First-principles data

We ran r²SCAN+rVV10 on K2Zn(SeO3)2 (R-3m) and found that its net magnetic moment is 0.00 μB per formula unit.